Computed values

compound; symmetry; case; theory; result
trigonal lanthanum tin carbide La9Sn3C2; P-3m1; -; r2SCAN; atomic volume 29.4 Å3/atom
SrHOI; Pnma; (010) surface, 6.3 Å film; PBEsol; surface ionisation energy 5.15 eV
orthorhombic gadolinium nickel germanide GdNiGe; Pnma; -; r2SCAN; "average Bader volume per Gd atom 17.1 Å3; average Bader volume per Ni atom 16.2 Å3; average Bader volume per Ge atom 20.8 Å3"
monoclinic intermetallic Fe5Pd5Pt2; C2/m; -; r2SCAN; N(EF) including spin-orbit coupling 0.61 per eV per atom